Simulation summary

With r2SCAN+rVV10, we obtain for tetragonal Sb1 Te4 Y5 [I4/mmm] a reflectance at 450 nm of 23 %, a reflectance at 550 nm of 21 %, a reflectance at 633 nm of 24 % and a reflectance at 650 nm of 26 %.
Calculations on tetragonal In2 K1 Pb2 Rb1 [P4mm] with r2SCAN meta-GGA yield a reflectance at 450 nm of 55 %, a reflectance at 550 nm of 41 %, a reflectance at 633 nm of 42 % and a reflectance at 650 nm of 43 %.
With r2SCAN meta-GGA, we obtain for orthorhombic Pd4 Se1 [Fdd2] a reflectance at 450 nm of 52 %, a reflectance at 550 nm of 56 %, a reflectance at 633 nm of 59 % and a reflectance at 650 nm of 60 %.
With r2SCAN meta-GGA, we obtain for rhombohedral Ag2 Al6 Ca3 In1 [R3̄m] a reflectance at 450 nm of 61 %, a reflectance at 550 nm of 61 %, a reflectance at 633 nm of 59 % and a reflectance at 650 nm of 59 %.
Calculations on cubic B6 Ni21 Tm2 [Fm3̄m] with r2SCAN meta-GGA yield a reflectance at 450 nm of 48 %, a reflectance at 550 nm of 54 %, a reflectance at 633 nm of 56 % and a reflectance at 650 nm of 58 %.
With r2SCAN meta-GGA, we obtain for Ti5Te [P-62m] a reflectance at 450 nm of 57 %, a reflectance at 550 nm of 56 %, a reflectance at 633 nm of 62 % and a reflectance at 650 nm of 62 %.
Calculations on orthorhombic Al3 Ni1 Zr1 [Pnma] with r2SCAN meta-GGA yield a reflectance at 450 nm of 51 %, a reflectance at 550 nm of 50 %, a reflectance at 633 nm of 52 % and a reflectance at 650 nm of 52 %.
Calculations on orthorhombic Ba3 Cl2 Ge1 [Immm] with r2SCAN+rVV10 yield a reflectance at 450 nm of 25 %, a reflectance at 550 nm of 24 %, a reflectance at 633 nm of 25 % and a reflectance at 650 nm of 26 %.
With r2SCAN meta-GGA, we obtain for tetragonal Au5 La1 Y4 [P4/mmm] a reflectance at 450 nm of 35 %, a reflectance at 550 nm of 47 %, a reflectance at 633 nm of 53 % and a reflectance at 650 nm of 54 %.
With r2SCAN meta-GGA, we obtain for Y4Ir4Ga [C2/m] a reflectance at 450 nm of 50 %, a reflectance at 550 nm of 51 %, a reflectance at 633 nm of 54 % and a reflectance at 650 nm of 55 %.
With r2SCAN meta-GGA, we obtain for rhombohedral V₄CH₃ [R3̄m] a reflectance at 450 nm of 55 %, a reflectance at 550 nm of 56 %, a reflectance at 633 nm of 58 % and a reflectance at 650 nm of 58 %.
With r2SCAN meta-GGA, we obtain for tetragonal Ga2 Li4 Pd1 Ru1 [P4̄m2] a reflectance at 450 nm of 59 %, a reflectance at 550 nm of 63 %, a reflectance at 633 nm of 68 % and a reflectance at 650 nm of 68 %.
Calculations on tetragonal In1 Pt2 Si1 Sr1 [P4/nmm] with r2SCAN meta-GGA yield a reflectance at 450 nm of 55 %, a reflectance at 550 nm of 56 %, a reflectance at 633 nm of 62 % and a reflectance at 650 nm of 63 %.
With r2SCAN meta-GGA, we obtain for cubic Al1 Ga1 Mo6 [Pm3̄] a reflectance at 450 nm of 57 %, a reflectance at 550 nm of 59 %, a reflectance at 633 nm of 58 % and a reflectance at 650 nm of 58 %.
Calculations on cubic Fe4 P12 Sc1 [Im3̄] with r2SCAN meta-GGA yield a reflectance at 450 nm of 45 %, a reflectance at 550 nm of 44 %, a reflectance at 633 nm of 44 % and a reflectance at 650 nm of 44 %.
Calculations on tetragonal Au1 Hf2 Ir2 [P4/mbm] with r2SCAN meta-GGA yield a reflectance at 450 nm of 46 %, a reflectance at 550 nm of 51 %, a reflectance at 633 nm of 51 % and a reflectance at 650 nm of 51 %.
With r2SCAN meta-GGA, we obtain for monoclinic Au1 Ca4 Rh1 [C2/c] a reflectance at 450 nm of 49 %, a reflectance at 550 nm of 57 %, a reflectance at 633 nm of 60 % and a reflectance at 650 nm of 60 %.
Calculations on BaMgPd2Zn2 [P-3m1] with r2SCAN meta-GGA yield a reflectance at 450 nm of 52 %, a reflectance at 550 nm of 68 %, a reflectance at 633 nm of 74 % and a reflectance at 650 nm of 74 %.
With r2SCAN meta-GGA, we obtain for cubic Nb1 O1 Zr3 [Pm3̄m] a reflectance at 450 nm of 58 %, a reflectance at 550 nm of 58 %, a reflectance at 633 nm of 60 % and a reflectance at 650 nm of 60 %.
With r2SCAN meta-GGA, we obtain for tetragonal Al1 Au2 Mg1 Sr1 [I4̄m2] a reflectance at 450 nm of 60 %, a reflectance at 550 nm of 71 %, a reflectance at 633 nm of 78 % and a reflectance at 650 nm of 79 %.
Calculations on monoclinic B1 La2 Ru2 Si2 [C2/m] with r2SCAN meta-GGA yield a reflectance at 450 nm of 43 %, a reflectance at 550 nm of 46 %, a reflectance at 633 nm of 42 % and a reflectance at 650 nm of 41 %.
With r2SCAN+rVV10, we obtain for Ba4IrAuBr2 [P2/m] a reflectance at 450 nm of 27 %, a reflectance at 550 nm of 22 %, a reflectance at 633 nm of 22 % and a reflectance at 650 nm of 21 %.
With r2SCAN meta-GGA, we obtain for CaMg4Ga2 [P42/mnm] a reflectance at 450 nm of 67 %, a reflectance at 550 nm of 69 %, a reflectance at 633 nm of 67 % and a reflectance at 650 nm of 68 %.
With r2SCAN meta-GGA, we obtain for cubic In1 Ni1 Sb1 [F4̄3m] a reflectance at 450 nm of 54 %, a reflectance at 550 nm of 65 %, a reflectance at 633 nm of 63 % and a reflectance at 650 nm of 60 %.
Calculations on cubic Cu1 Y1 [Pm3̄m] with r2SCAN meta-GGA yield a reflectance at 450 nm of 35 %, a reflectance at 550 nm of 36 %, a reflectance at 633 nm of 49 % and a reflectance at 650 nm of 55 %.
With r2SCAN meta-GGA, we obtain for Sc4Pd3Zn2 [C2/m] a reflectance at 450 nm of 41 %, a reflectance at 550 nm of 43 %, a reflectance at 633 nm of 48 % and a reflectance at 650 nm of 48 %.
With r2SCAN meta-GGA, we obtain for cubic Nb1 Sn1 [P2₁3] a reflectance at 450 nm of 49 %, a reflectance at 550 nm of 46 %, a reflectance at 633 nm of 49 % and a reflectance at 650 nm of 50 %.
Calculations on HfZrSbP [P-3m1] with r2SCAN meta-GGA yield a reflectance at 450 nm of 42 %, a reflectance at 550 nm of 44 %, a reflectance at 633 nm of 44 % and a reflectance at 650 nm of 45 %.
With r2SCAN meta-GGA, we obtain for tetragonal Te1 Ti2 [I4/mmm] a reflectance at 450 nm of 56 %, a reflectance at 550 nm of 50 %, a reflectance at 633 nm of 55 % and a reflectance at 650 nm of 55 %.
Calculations on TiRh5Al4 [P4/mmm] with r2SCAN meta-GGA yield a reflectance at 450 nm of 45 %, a reflectance at 550 nm of 47 %, a reflectance at 633 nm of 50 % and a reflectance at 650 nm of 51 %.
Calculations on orthorhombic Hf1 La3 N4 [Cmmm] with r2SCAN meta-GGA yield a reflectance at 450 nm of 23 %, a reflectance at 550 nm of 22 %, a reflectance at 633 nm of 18 % and a reflectance at 650 nm of 17 %.
Calculations on tetragonal Ca2 N1 Pd1 Ru1 [P4/mmm] with r2SCAN meta-GGA yield a reflectance at 450 nm of 45 %, a reflectance at 550 nm of 60 %, a reflectance at 633 nm of 69 % and a reflectance at 650 nm of 70 %.